Calculated properties

| formula | space group | system | theory | remark | result |
|---|---|---|---|---|---|
| amorphous AlBN2 on GaN | - | - | r2SCAN with hybrid band edges | a learned potential made the glass | hole barrier -0.473 eV |
| Ca<sub>4</sub>As<sub>2</sub>S | I-42d, #122 | - | r2SCAN+rVV10 | - | lattice thermal conductivity in its best direction at 300 K by the Boltzmann equation in r2SCAN 2.60 W/(m K) |
| Ca<sub>3</sub>Se<sub>2</sub>S | P-3m1, #164 | calculated at 600 K | r2SCAN+rVV10 | - | lattice thermal conductivity (a) 4.7 W/(m K); lattice thermal conductivity (b) 4.7 W/(m K); lattice thermal conductivity (c) 4.1 W/(m K) |
| double perovskite Sr<sub>2</sub>CoNbO<sub>6</sub> | Fm-3m, #225 | calculated at 600 K | r2SCAN+U | - | isochoric heat capacity 3.28 MJ/(m³ K) |